First-principles data

Crystal	Symmetry	Theory	Remark	Result
MnAsSe4	C2/m	r2SCAN+rVV10	-	vib. entropy (50 K) 24.0 J/(mol K); vib. entropy (100 K) 74.4 J/(mol K); vib. entropy (200 K) 157.2 J/(mol K); vib. entropy (298 K) 212.4 J/(mol K); vib. entropy (600 K) 313.8 J/(mol K); vib. entropy (1000 K) 389.4 J/(mol K)
Ca2NiCuP2	P-6m2	r2SCAN	-	distance to the convex hull 7 meV/atom; E_coh 4.26 eV per atom; DOS(E_F) 0.28 per eV per atom; Sommerfeld constant without mass enhancement 3.90 mJ/(mol K²); calculated density 4.05 g/cm3
YLaP2	P4/mmm, #123	PET-OMAD-S (machine-learned potential)	-	average linear CTE at 300 K 17.26 ppm/°C; mode-averaged Grüneisen parameter at T = 300 K 2.378; C_p at 300 K 97.56 J/(mol K); entropy at 298.15 K 133.08 J/(mol K)
CdIn7	Fm-3m	r2SCAN, harmonic	-	vibrational entropy S_vib at 298 K (r2SCAN) 471.2 J/(mol K); r2SCAN frequency of the highest-lying Γ phonon before the LO-TO correction 119 cm^-1; largest-magnitude imaginary frequency in the r2SCAN phonon spectrum (shown as negative, 0 if none) 0 cm^-1; min. optical phonon freq. at Γ (DFT-r2SCAN, neg. if imag.) 21 cm^-1; average phonon frequency (r2SCAN) 61 cm^-1; E_ZPE (r2SCAN) 11.3 meV/atom
Pd2Hf2Sc	P4/mbm, #127	r2SCAN	-	distance to the convex hull 118 meV/atom; E_coh 5.54 eV per atom; DOS(E_F) 0.83 per eV per atom; Sommerfeld constant without mass enhancement 9.75 mJ/(mol K²); calculated density 10.52 g/cm3; DFT+SOC formation energy -0.556 eV per atom
In3AgTi2	P4/mmm, #123	r2SCAN	-	distance to the convex hull 43 meV/atom; E_coh 3.41 eV per atom; DOS(E_F) 0.54 per eV per atom; Sommerfeld constant without mass enhancement 7.62 mJ/(mol K²); calculated density 7.87 g/cm3
Ti3Mo3N4	P4mm	PBEsol+DMFT	-	electronic specific heat coefficient C_el/T 16.44 mJ/(mol K²)
DyPo	Fm-3m, #225	r2SCAN+rVV10	4f levels left out	distance to the convex hull 74 meV/atom; DOS(E_F) 0.63 per eV per atom; Sommerfeld constant without mass enhancement 2.98 mJ/(mol K²); calculated density 10.02 g/cm3; DFT+SOC formation energy -1.007 eV per atom
RhCo5Sc6	Cmmm, #65	r2SCAN	-	distance to the convex hull 4 meV/atom; E_coh 4.86 eV per atom; DOS(E_F) 0.27 per eV per atom; Sommerfeld constant without mass enhancement 7.6 mJ/(mol K²); calculated density 5.88 g/cm3
AlTi2O	P6_3/mmc, #194	PBEsol+DMFT	-	electronic specific heat coefficient C_el/T 7.208 mJ/(mol K²)
ScCsTe2	R-3m, #166	r2SCAN+rVV10, quasi-harmonic to first order, at constant pressure, with the electrons' part, if any	-	r2SCAN-calculated heat capacity Cp at 300 K 98.8 J/(mol K)
AlWV6	Pm-3, #200	r2SCAN	-	distance to the convex hull 75 meV/atom; E_coh 5.04 eV per atom; DOS(E_F) 0.91 per eV per atom; Sommerfeld constant without mass enhancement 17.28 mJ/(mol K²); calculated density 7.73 g/cm3; DFT+SOC formation energy -0.087 eV per atom
WBiO4F	C2/m, #12	r2SCAN	-	vib. entropy (50 K) 32.2 J/(mol K); vib. entropy (100 K) 76.3 J/(mol K); vib. entropy (200 K) 147.0 J/(mol K); vib. entropy (298 K) 198.8 J/(mol K); vib. entropy (600 K) 304.5 J/(mol K); vib. entropy (1000 K) 389.2 J/(mol K)
GaCr2	I4/mmm, #139	PBEsol+DMFT	-	electronic specific heat coefficient C_el/T 9.156 mJ/(mol K²)
AlPd5Zr	P4/mmm, #123	r2SCAN	-	distance to the convex hull 38 meV/atom; E_coh 5.06 eV per atom; DOS(E_F) 0.16 per eV per atom; Sommerfeld constant without mass enhancement 2.73 mJ/(mol K²); calculated density 9.63 g/cm3
Eu2Pd2In	C2/c	r2SCAN	-	distance to the convex hull 0.0 meV/atom; E_coh 3.76 eV per atom; DOS(E_F) 0.65 per eV per atom; Sommerfeld constant without mass enhancement 7.60 mJ/(mol K²); calculated density 8.69 g/cm3
CaZrPd6	P4/mmm	r2SCAN	-	distance to the convex hull 5 meV/atom; E_coh 4.76 eV per atom; DOS(E_F) 0.39 per eV per atom; Sommerfeld constant without mass enhancement 7.36 mJ/(mol K²); calculated density 9.66 g/cm3
CuMn3Cr8Se16	R3m	r2SCAN	-	distance to the convex hull 0.0 meV/atom; E_coh 3.78 eV per atom; DOS(E_F) 0.17 per eV per atom; Sommerfeld constant without mass enhancement 11.2 mJ/(mol K²); calculated density 5.34 g/cm3
YCu4Ge2	Cmmm	r2SCAN	-	distance to the convex hull 57 meV/atom; E_coh 4.26 eV per atom; DOS(E_F) 0.27 per eV per atom; Sommerfeld constant without mass enhancement 4.48 mJ/(mol K²); calculated density 7.59 g/cm3
Ru5Nb2MgB2	P4/mbm, #127	r2SCAN	-	distance to the convex hull 20 meV/atom; E_coh 6.25 eV per atom; DOS(E_F) 0.54 per eV per atom; Sommerfeld constant without mass enhancement 12.7 mJ/(mol K²); calculated density 9.42 g/cm3
Ca4H3F5	P-43m, #215	r2SCAN	-	average linear CTE at 300 K 15.75 ppm/°C; mode-averaged Grüneisen parameter at T = 300 K 1.524; C_p at 300 K 220.8 J/(mol K); entropy at 298.15 K 221.4 J/(mol K)
Ni2CoTiSb4	P-3m1, #164	PET-OMat, harmonic, at constant volume, on a structure that the potential relaxed and DFT didn't	-	constant-volume heat capacity C_V at 298 K (MLIP, harmonic approximation) 189.6 J/(mol K)
Ag2Ga with 9 of 18 Ag atoms replaced by Fe and 1 of 9 Ga atoms by Zn	-	r2SCAN	it fails the test of stability	relative formation volume ΔV_f/V_elements -7.05 %; formation enthalpy ΔH_f 0.0723 eV/atom; reaction energy for formation from competing phases 0.15 eV/atom
NbSi2C3	I-4m2	r2SCAN	-	minimum optical phonon frequency ω_min at the Γ point (imaginary modes negative) 170.8 cm^-1; average linear CTE at 300 K 1.584 ppm/°C; mode-averaged Grüneisen parameter at T = 300 K 0.419; C_p at 300 K 99.18 J/(mol K); entropy at 298.15 K 88.26 J/(mol K)